DFT results

crystal; space group; method; J_s [T]; P(E_F) [%]
intermetallic Sc5Sn2; C2/c, #15; DFT-r2SCAN; 0.14; -28
HfTaC (hafnium tantalum carbide); P3m1, #156; DFT-r2SCAN; 0.095; -26